{"formula": "hexagonal Rh3ErSi2", "sg": "P6/mmm", "xc": "r²SCAN", "energy above the convex hull [meV/atom]": 55, "electronic density of states at the Fermi level N(EF) [per eV per atom]": 0.25, "unrenormalised electronic heat capacity coefficient [mJ/(mol K²)]": 3.48, "ρ [g/cc]": 9.38}
{"formula": "LaPd2Si", "sg": "Cmcm", "xc": "r²SCAN", "energy above the convex hull [meV/atom]": 80, "cohesive energy [eV/atom]": 5.07, "electronic density of states at the Fermi level N(EF) [per eV per atom]": 0.59, "unrenormalised electronic heat capacity coefficient [mJ/(mol K²)]": 5.56, "ρ [g/cc]": 8.08}
{"formula": "rhombohedral PtCo3Sc4", "sg": "R-3m", "xc": "r²SCAN", "energy above the convex hull [meV/atom]": 0.0, "cohesive energy [eV/atom]": 5.09, "electronic density of states at the Fermi level N(EF) [per eV per atom]": 0.35, "unrenormalised electronic heat capacity coefficient [mJ/(mol K²)]": 6.56, "ρ [g/cc]": 7.09, "energy of formation including the spin-orbit interaction [eV/atom]": -0.588}
{"formula": "tetragonal Pt6CrW", "sg": "P4/mmm", "xc": "r²SCAN", "energy above the convex hull [meV/atom]": 34, "cohesive energy [eV/atom]": 5.99, "electronic density of states at the Fermi level N(EF) [per eV per atom]": 0.62, "unrenormalised electronic heat capacity coefficient [mJ/(mol K²)]": 11.68, "ρ [g/cc]": 19.27, "energy of formation including the spin-orbit interaction [eV/atom]": -0.274}
{"formula": "monoclinic Ir8Ca4P7", "sg": "P21/m", "xc": "r²SCAN", "energy above the convex hull [meV/atom]": 0.0, "cohesive energy [eV/atom]": 5.69, "electronic density of states at the Fermi level N(EF) [per eV per atom]": 0.40, "unrenormalised electronic heat capacity coefficient [mJ/(mol K²)]": 18.1, "ρ [g/cc]": 9.94, "energy of formation including the spin-orbit interaction [eV/atom]": -0.987}
{"formula": "tetragonal In4YCa3", "sg": "P4/mmm", "xc": "r²SCAN", "energy above the convex hull [meV/atom]": 6, "cohesive energy [eV/atom]": 3.08, "electronic density of states at the Fermi level N(EF) [per eV per atom]": 0.46, "unrenormalised electronic heat capacity coefficient [mJ/(mol K²)]": 8.72, "ρ [g/cc]": 4.99}
{"formula": "monoclinic PtSbS4", "sg": "C2/m", "xc": "r²SCAN+rVV10", "energy above the convex hull [meV/atom]": 77, "cohesive energy [eV/atom]": 3.81, "electronic density of states at the Fermi level N(EF) [per eV per atom]": 0.65, "unrenormalised electronic heat capacity coefficient [mJ/(mol K²)]": 9.12, "ρ [g/cc]": 5.81, "energy of formation including the spin-orbit interaction [eV/atom]": -0.275}
{"formula": "Rh5Zn2SiB2", "sg": "P4/mbm", "xc": "r²SCAN", "energy above the convex hull [meV/atom]": 28, "cohesive energy [eV/atom]": 5.28, "electronic density of states at the Fermi level N(EF) [per eV per atom]": 0.20, "unrenormalised electronic heat capacity coefficient [mJ/(mol K²)]": 4.8, "ρ [g/cc]": 9.57}